When Cr3GaC [Pm-3m] is calculated with r2SCAN, the saturation magnetization is 1.39 T and the degree of spin polarisation at the Fermi energy is -1 %. We ran r2SCAN on Mo3N2 [R-3m] (remark: metallic, and in good metals electrons carry most of the heat) and found that its B/G ratio is 2.19, its longitudinal speed of sound is 7.64 km s⁻¹, its transverse acoustic velocity is 4.07 km s⁻¹, its mean sound velocity v_m is 4.55 km s⁻¹, its Debye temperature is 605 K and its κ_L,min is 1.8 W m-1 K-1. We ran r2SCAN on Mg3RhAg2In3 [P-62m] and found that its Rh 4d orbital occupancy per atom is 8.6, its E_F-referenced center of mass of the occupied Rh 4d partial DOS is -2.28 eV, its Ag 4d orbital occupancy per atom is 9.8, its E_F-referenced center of mass of the occupied Ag 4d partial DOS is -5.44 eV, its In 5s orbital occupancy per atom is 1.4 and its E_F-referenced center of mass of the occupied In 5s partial DOS is -5.89 eV. We ran HSEsol on vanadium digermanide [I4/mmm] and found that its DOS within ~0.2 eV of E_F is 0.318 states/eV per atom and its Fermi velocity averaged over the Fermi surface is 6.581 10⁵ m/s. We ran r2SCAN+rVV10 shifted to the HSE06 gap on C6H14F4N2O2Zr [P-1] and found that its index of refraction at 57° to the b-axis for a wavelength of 589 nm is 1.58, its principal refractive index at 589 nm (axis inclined 31° to c) is 1.61 and its index of refraction at 43° to the b-axis for a wavelength of 589 nm is 1.65. When Ag6As2O6SeS [R3] is calculated with r2SCAN, the lowest q = 0 optical phonon frequency ν_opt (minus sign if imaginary) is 28.80 cm⁻¹. When RaPb5S6 [C2/m] is calculated with r2SCAN+rVV10, the convex hull distance ΔE_hull is 13 meV per atom, the energy of cohesion is 3.90 eV/atom, the theoretical density is 7.24 g/cm3 and the formation enthalpy with spin-orbit coupling is -0.827 eV/atom. When ScCr2GeS6 [R3] is calculated with r2SCAN with spin–orbit coupling, the spin-only saturation magnetization μ₀M_s is 0.33 T.